H2TeCl6 [#15]; r2SCAN+rVV10 shifted to the HSE06 gap; refractive index at long wavelengths 1.96; electronic permittivity 3.86; refractive index at 589 nm 2.05; birefringence at long wavelengths 0.109; birefringence at 589 nm 0.132; Abbe number 14
Rb2MoO2S2 [C2/c]; r2SCAN+rVV10 shifted to the HSE06 gap; refractive index at long wavelengths 2.05; electronic permittivity 4.21; refractive index at 589 nm 2.17; birefringence at long wavelengths 0.302; birefringence at 589 nm 0.453; Abbe number 9.7